Cs3MnCl5 (space group #140) by HISS (remark: other calculations of this phase find no net moment) -> magnetic moment 5.00 μB/formula unit
La2Sc3Ga4 (space group #14) by r2SCAN+rVV10 -> total spin moment 0.00 μB/formula unit